HgAl2Br8 in C2/m
functional: r2SCAN+rVV10 shifted to the HSE06 gap
refractive index n_b at 589 nm: 1.91
real part of the refractive index at 589 nm with the electric field 39° off the a axis: 1.97
refractive index at 589 nm at 36° to the c axis: 1.99

TlNbO4 in P2/c
functional: r2SCAN shifted to the HSE06 gap
refractive index n_b at 589 nm: 2.33
real part of the refractive index for E ∥ c at 589 nm: 2.40
n (E ∥ a, λ = 589 nm): 2.50

Sr2ScInSe5 in Cmc21
functional: r2SCAN+rVV10 shifted to the HSE06 gap
n (E ∥ a, λ = 589 nm): 2.85
refractive index n_b at 589 nm: 2.74
real part of the refractive index for E ∥ c at 589 nm: 2.83

Sb2OS2 in Cmc21
functional: r2SCAN+rVV10 shifted to the HSE06 gap
n (E ∥ a, λ = 589 nm): 4.44
refractive index n_b at 589 nm: 4.16
real part of the refractive index for E ∥ c at 589 nm: 3.56
experimental value: Sb2OS2 (kermesite, P-1): refractive index 2.75 (at 589 nm, anisotropic crystal)

AgNiF5 in C2/c
functional: r2SCAN+U shifted to the HSE06 gap
refractive index at 589 nm at 54° to the c axis: 1.74
real part of the refractive index at 589 nm with the electric field 32° off the a axis: 2.15
refractive index n_b at 589 nm: 3.24

Cd(CH4N2S)2(SCN)2·2H2O in P-1
functional: r2SCAN+rVV10 shifted to the HSE06 gap
index of refraction at 589 nm along a principal axis tilted 27° from b: 1.69
refractive index at 589 nm at 36° to the c axis: 1.83
real part of the refractive index at 589 nm with the electric field 28° off the a axis: 2.09

C10H20N4O4S in P-1
functional: r2SCAN+rVV10 shifted to the HSE06 gap
real part of the refractive index at 589 nm with the electric field 31° off the a axis: 1.56
refractive index at 589 nm at 20° to the c axis: 1.74
index of refraction at 589 nm along a principal axis tilted 40° from b: 1.82

Li4FeIrO6 in C2
functional: r2SCAN+U shifted to the HSE06 gap
refractive index n_b at 589 nm: 0.13
real part of the refractive index at 589 nm with the electric field 9° off the a axis: 0.75
refractive index at 589 nm approximately along c*: 2.37